Zr2Ge (space group P-62m) by r²SCAN => magnetic moment per formula unit 0.00 μB
Al₄SbAs₃ (space group P4̄3m, #215) by HSEsol => magnetic moment per formula unit 0.00 μB
Cu₂Ga₂Al₄TeS₉ (space group P1, #1) by r²SCAN => magnetic moment per formula unit 0.00 μB
Ni₅Ga₂P (space group Cmmm, #65) by r²SCAN => magnetic moment per formula unit 0.00 μB
InSb₃Se₆ (space group P2₁/m, #11) by r2SCAN+rVV10 => magnetic moment per formula unit 0.00 μB
Mo4MnFe3Si4 (space group Pm) by r²SCAN => magnetic moment per formula unit 0.00 μB
Ho₆HgS₄ (space group Cmcm, #63) by r2SCAN+rVV10 (remark: 4f moments left out) => magnetic moment per formula unit 0.00 μB
YCoMnO₅ (space group P2₁/c, #14) by r2SCAN+U => magnetic moment per formula unit 0.00 μB
BaAuGe (space group Imm2, #44) by r²SCAN => magnetic moment per formula unit 0.00 μB
LuScAu₂ (space group Fm3̄m, #225) by PBE => magnetic moment per formula unit 0.00 μB
L12 LaPb₃ by r²SCAN => magnetic moment per formula unit 0.00 μB
Hf₂TiGa (space group P4/mmm, #123) by r²SCAN => magnetic moment per formula unit 0.00 μB
CsHBr₂ (space group I4/mcm, #140) by r2SCAN+rVV10 => magnetic moment per formula unit 0.00 μB
Pb₂HgF₆ (space group P6̄2m, #189) by r²SCAN => magnetic moment per formula unit 0.00 μB
SrC₂O₂N₂ (space group Cc, #9) by r²SCAN => magnetic moment per formula unit 0.00 μB
Co₄Cu₅ (space group I4/mmm, #139) by r²SCAN (remark: doubtful: the cell isn't fully relaxed; another spin order may be lower) => magnetic moment per formula unit 7.59 μB